DFT results

We ran r2SCAN+rVV10 on AcBa5S6 (C2/m, monoclinic) and found that its E_hull is 0.0 meV atom⁻¹, its cohesive energy (E_coh) is 5.22 eV/atom, its electronic DOS g(EF) is 0.22 per eV per atom, its γ_bare is 6.2 mJ/(mol K²), its density is 4.84 g/cm^3 and its spin-orbit-corrected formation energy per atom is -2.436 eV/atom.